* BaAl2O4 in P6322: derived from r2SCAN and from the RPA on formation and cohesion (on r2SCAN's orbitals) unsigned error in the DFT E_form relative to RPA 0.067 eV per atom